Computed values

K7Ni4S2F7 [Cmmm] was studied in r2SCAN meta-GGA, where its cell volume equals 734.0 Å³ and its number of atoms in the cell equals 40.
rutile titanium dioxide was studied in SCAN, where its cell volume (6 atoms) equals 62.35 Å³.